DFT results

r2SCAN predicts that rhombohedral BiFeO3 has a net magnetic moment of 0.00 μB/formula unit.
r2SCAN predicts that cubic NbN has a net magnetic moment of 0.00 μB per formula unit.
PBE0 predicts that BaMnO3 (P63mc) (remark: in its own antiferromagnetic order) has a net magnetic moment of 0.00 μB per formula unit.
LDA gives uranium platinum antimonide (UPtSb) (P6_3/mmc, no. 194) (remark: another spin order may be lower) a magnetic moment of 1.99 μB/formula unit.
r2SCAN gives Ca2Al2O5 (P-3m1) a total spin moment per formula unit of 0.00 μB.
r2SCAN predicts that manganese aluminum gallium germanide (Mn4AlGa3Ge4) (I4mm, no. 107) (remark: another spin order may be lower) has a net magnetic moment of 9.86 μB/formula unit.
PBEsol predicts that the Co-Ni-Pd compound CoNi2Pd (P2/m, no. 10) (remark: another spin order may be lower) has a magnetic moment of 3.54 μB/formula unit.
r²SCAN+rVV10 gives AgAlGeSe4 (I-4, no. 82) a total magnetic moment of 0.00 μB/formula unit.
r²SCAN+rVV10 predicts that Y3SbTe2 (P-3m1) has a magnetic moment of 0.00 μB per formula unit.
r2SCAN gives the U-Ga compound UGa2 (P6/mmm, no. 191) (remark: doubtful: the cell's symmetry or starting geometry may have kept it from a lower structure; other calculations of this phase find no net moment) a magnetic moment of 2.82 μB/formula unit.
r2SCAN gives CsRb2PtO4 (Immm) a magnetic moment of 0.00 μB per formula unit.
r2SCAN predicts that the Ba-Pt-Ag-Hg compound Ba2Pt10Ag2Hg5 (C2, no. 5) has a net magnetic moment of 0.00 μB per formula unit.
PBEsol predicts that the Co-Cu-Al compound Co3CuAl (P2/m, no. 10) (remark: another spin order may be lower) has a net magnetic moment of 3.65 μB/formula unit.
r²SCAN+rVV10 gives Cs4Te3S3 (P2_1, no. 4) a magnetic moment of 0.00 μB/formula unit.
PBEsol predicts that NaMo3N4 (R3m) has a net moment of 0.00 μB/formula unit.
r2SCAN gives the Gd-Au-Al compound GdAu2Al (Fm-3m, no. 225) a magnetic moment per formula unit of 0.00 μB.